{"formula": "Ga6AgSc", "sg": "#65", "xc": "r²SCAN", "interband ε2 (3 eV)": 15, "interband ε2 (5 eV)": 4.8}
{"formula": "InRu2Sc", "sg": "#123", "xc": "r²SCAN", "interband ε2 (0.5 eV)": 63, "interband ε2 (0.75 eV)": 27, "interband ε2 (1 eV)": 22, "interband ε2 (1.25 eV)": 19, "interband ε2 (1.5 eV)": 13, "interband ε2 (2 eV)": 10}
{"formula": "NiCa2Si", "sg": "#38", "xc": "r²SCAN", "interband ε2 (0.5 eV)": 17, "interband ε2 (0.75 eV)": 25, "interband ε2 (1 eV)": 16, "interband ε2 (1.25 eV)": 11, "interband ε2 (1.5 eV)": 12, "interband ε2 (2 eV)": 11}
{"formula": "Sn2In3Sr3", "sg": "#63", "xc": "r²SCAN", "interband ε2 (0.5 eV)": 39, "interband ε2 (0.75 eV)": 27, "interband ε2 (1 eV)": 21, "interband ε2 (1.25 eV)": 22, "interband ε2 (1.5 eV)": 22, "interband ε2 (2 eV)": 27}
{"formula": "PdRhP", "sg": "#216", "xc": "r²SCAN", "interband ε2 (0.5 eV)": 25, "interband ε2 (0.75 eV)": 20, "interband ε2 (1 eV)": 25, "interband ε2 (1.25 eV)": 22, "interband ε2 (1.5 eV)": 20, "interband ε2 (2 eV)": 18}
{"formula": "ZnPtPd2", "sg": "#123", "xc": "r²SCAN", "interband ε2 (0.5 eV)": 66, "interband ε2 (0.75 eV)": 58, "interband ε2 (1 eV)": 39, "interband ε2 (1.25 eV)": 25, "interband ε2 (1.5 eV)": 21, "interband ε2 (2 eV)": 20}
{"formula": "AcPt3Zn2", "sg": "P6/mmm", "xc": "r²SCAN", "interband ε2 (3 eV)": 9.4, "interband ε2 (5 eV)": 6.9}
{"formula": "GaPtRh2Sc4", "sg": "#166", "xc": "r²SCAN", "interband ε2 (3 eV)": 9.0, "interband ε2 (5 eV)": 13}
{"formula": "CuZn8", "sg": "I4/mmm", "xc": "r²SCAN", "interband ε2 (3 eV)": 4.7, "interband ε2 (5 eV)": 3.0}
{"formula": "PdRuHf2", "sg": "#225", "xc": "r²SCAN", "interband ε2 (0.5 eV)": 39, "interband ε2 (0.75 eV)": 44, "interband ε2 (1 eV)": 44, "interband ε2 (1.25 eV)": 22, "interband ε2 (1.5 eV)": 20, "interband ε2 (2 eV)": 8.2}
{"formula": "Nb2V3Rh", "sg": "P63/mmc", "xc": "r²SCAN", "interband ε2 (3 eV)": 18, "interband ε2 (5 eV)": 12}
{"formula": "BiCuMg", "sg": "#186", "xc": "r²SCAN", "interband ε2 (3 eV)": 18, "interband ε2 (5 eV)": 7.5}
{"formula": "Al3InPt2Sc2", "sg": "#8", "xc": "r²SCAN", "interband ε2 (0.5 eV)": 43, "interband ε2 (0.75 eV)": 29, "interband ε2 (1 eV)": 23, "interband ε2 (1.25 eV)": 31, "interband ε2 (1.5 eV)": 29, "interband ε2 (2 eV)": 18}
{"formula": "Ru3Mo", "sg": "#44", "xc": "r²SCAN", "interband ε2 (0.5 eV)": 125, "interband ε2 (0.75 eV)": 64, "interband ε2 (1 eV)": 50, "interband ε2 (1.25 eV)": 49, "interband ε2 (1.5 eV)": 44, "interband ε2 (2 eV)": 46}
{"formula": "ZnSiAs2", "sg": "#160", "xc": "r²SCAN", "interband ε2 (3 eV)": 7.5, "interband ε2 (5 eV)": 16}
{"formula": "AlPt4Sc2Si", "sg": "#38", "xc": "r²SCAN", "interband ε2 (0.5 eV)": 22, "interband ε2 (0.75 eV)": 18, "interband ε2 (1 eV)": 14, "interband ε2 (1.25 eV)": 12, "interband ε2 (1.5 eV)": 17, "interband ε2 (2 eV)": 20}
{"formula": "Ir3NbTi4", "sg": "#47", "xc": "r²SCAN", "interband ε2 (0.5 eV)": 54, "interband ε2 (0.75 eV)": 43, "interband ε2 (1 eV)": 41, "interband ε2 (1.25 eV)": 45, "interband ε2 (1.5 eV)": 45, "interband ε2 (2 eV)": 32}
{"formula": "In2RhMg6", "sg": "#189", "xc": "r²SCAN", "interband ε2 (3 eV)": 12, "interband ε2 (5 eV)": 2.3}
{"formula": "Ga16Ir3Y4", "sg": "#123", "xc": "r²SCAN", "interband ε2 (3 eV)": 18, "interband ε2 (5 eV)": 11}
{"formula": "Rh2Ca3Si4", "sg": "#12", "xc": "r²SCAN", "interband ε2 (0.5 eV)": 38, "interband ε2 (0.75 eV)": 28, "interband ε2 (1 eV)": 23, "interband ε2 (1.25 eV)": 17, "interband ε2 (1.5 eV)": 15, "interband ε2 (2 eV)": 15}
{"formula": "AuSc3N", "sg": "#221", "xc": "r²SCAN", "interband ε2 (3 eV)": 5.4, "interband ε2 (5 eV)": 8.4}
{"formula": "W4TaHf", "sg": "#216", "xc": "r²SCAN", "interband ε2 (3 eV)": 25, "interband ε2 (5 eV)": 12}
{"formula": "Cu5P", "sg": "#12", "xc": "r²SCAN", "interband ε2 (3 eV)": 12, "interband ε2 (5 eV)": 7.3}
{"formula": "Zn6Au5Pd", "sg": "#65", "xc": "r²SCAN", "interband ε2 (3 eV)": 9.6, "interband ε2 (5 eV)": 4.5}
{"formula": "Zr4CuTe8", "sg": "#216", "xc": "r2SCAN+rVV10", "interband ε2 (0.5 eV)": 5.5, "interband ε2 (0.75 eV)": 10, "interband ε2 (1 eV)": 10, "interband ε2 (1.25 eV)": 14, "interband ε2 (1.5 eV)": 15, "interband ε2 (2 eV)": 8.4}
{"formula": "Rh2PdHgO6", "sg": "#65", "xc": "r²SCAN", "interband ε2 (3 eV)": 11, "interband ε2 (5 eV)": 6.4}
{"formula": "AlPtO2", "sg": "#166", "xc": "r²SCAN", "interband ε2 (3 eV)": 5.2, "interband ε2 (5 eV)": 1.2}
{"formula": "Ga3Pd3Sc", "sg": "#148", "xc": "r²SCAN", "interband ε2 (0.5 eV)": 41, "interband ε2 (0.75 eV)": 43, "interband ε2 (1 eV)": 39, "interband ε2 (1.25 eV)": 32, "interband ε2 (1.5 eV)": 36, "interband ε2 (2 eV)": 28}
{"formula": "ThB3H12", "sg": "#226", "xc": "r²SCAN", "interband ε2 (0.5 eV)": 5.8, "interband ε2 (0.75 eV)": 12, "interband ε2 (1 eV)": 1.9, "interband ε2 (1.25 eV)": 2.6, "interband ε2 (1.5 eV)": 4.3, "interband ε2 (2 eV)": 0.06}
{"formula": "Mo6ScS8", "sg": "#148", "xc": "r²SCAN", "interband ε2 (3 eV)": 14, "interband ε2 (5 eV)": 9.9}
{"formula": "CaZrAl4", "sg": "F-43m", "xc": "r²SCAN", "interband ε2 (0.5 eV)": 51, "interband ε2 (0.75 eV)": 34, "interband ε2 (1 eV)": 23, "interband ε2 (1.25 eV)": 16, "interband ε2 (1.5 eV)": 19, "interband ε2 (2 eV)": 38}
{"formula": "Nb2SrAs2", "sg": "#139", "xc": "r²SCAN", "interband ε2 (0.5 eV)": 11, "interband ε2 (0.75 eV)": 7.9, "interband ε2 (1 eV)": 10, "interband ε2 (1.25 eV)": 11, "interband ε2 (1.5 eV)": 13, "interband ε2 (2 eV)": 14}